amorphous Hf55Ba39La6 oxide by r²SCAN+rVV10 (remark: a learned potential made the glass) => material density 7.300 g/cc, modulus of elasticity 80.206 GPa, average number of nearest neighbors per cation 6.377, mean bond distance 2.403 Å, formation energy per atom -3.557 eV atom⁻¹
trigonal CoPtGa$_{2}$O$_{6}$ in P-31m, #162 by r²SCAN+U => D$_{calc}$ 7.64 g/cc, formation energy with respect to competing phases 35 meV per atom
tetragonal TiNi$_{6}$Ga in P4/mmm, #123 by r²SCAN => D$_{calc}$ 8.72 g/cc, formation energy with respect to competing phases -3 meV per atom, crystal binding energy relative to isolated atoms 4.79 eV atom⁻¹, Fermi-level density of states 0.60 per eV per atom
orthorhombic strontium pyroniobate (Sr$_{2}$Nb$_{2}$O$_{7}$) in Cmc2$_{1}$, #36 by r²SCAN => D$_{calc}$ 5.14 g/cc, formation energy with respect to competing phases -9 meV per atom, crystal binding energy relative to isolated atoms 6.50 eV atom⁻¹; vs experimental value: density = 5.206 g/cm³ (from XRD lattice parameters)
amorphous 75.5Ta$_{2}$O$_{5}$-13.2Y$_{2}$O$_{3}$-11.3ZrO$_{2}$ (mol%) by r²SCAN+rVV10 (remark: a learned potential made the glass) => material density 7.14 g/cc
MnNiSi in Pnma by r²SCAN => D$_{calc}$ 6.55 g/cc, formation energy with respect to competing phases -70 meV per atom, crystal binding energy relative to isolated atoms 4.71 eV atom⁻¹, Fermi-level density of states 0.24 per eV per atom
orthorhombic Bi$_{2}$O$_{2}$(SO$_{3}$) in Aem2, #39 by r²SCAN+rVV10 => D$_{calc}$ 7.19 g/cc, formation energy with respect to competing phases 86 meV per atom, crystal binding energy relative to isolated atoms 4.20 eV atom⁻¹
orthorhombic Ti$_{3}$AsN in Cmcm, #63 by PBEsol => D$_{calc}$ 5.97 g/cc, formation energy with respect to competing phases -44 meV per atom, Fermi-level density of states 0.47 per eV per atom
amorphous 50Ta$_{2}$O$_{5}$-16.4Ga$_{2}$O$_{3}$-27.6TiO$_{2}$-6Nb$_{2}$O$_{5}$ (mol%) by r²SCAN+rVV10 (remark: a learned potential made the glass) => material density 6.51 g/cc
tetragonal Fe$_{3}$Co$_{4}$Al in P4/mmm, #123 by r²SCAN => D$_{calc}$ 7.81 g/cc, formation energy with respect to competing phases -2 meV per atom, crystal binding energy relative to isolated atoms 4.87 eV atom⁻¹, Fermi-level density of states 0.18 per eV per atom
amorphous Zn70Zr30 oxide by r²SCAN+rVV10 (remark: a learned potential made the glass) => material density 5.504 g/cc, modulus of elasticity 106.724 GPa, average number of nearest neighbors per cation 4.800, mean bond distance 2.038 Å, formation energy per atom -2.347 eV atom⁻¹
orthorhombic Zr$_{3}$CoZn in Pmc2$_{1}$, #26 by r²SCAN => D$_{calc}$ 7.01 g/cc, formation energy with respect to competing phases 39 meV per atom, crystal binding energy relative to isolated atoms 4.87 eV atom⁻¹, Fermi-level density of states 0.73 per eV per atom